Computed values

Crystal; Symmetry; Theory; ΔH_f [eV/atom]
Au₂Yb; P6/mmm; r²SCAN; -0.95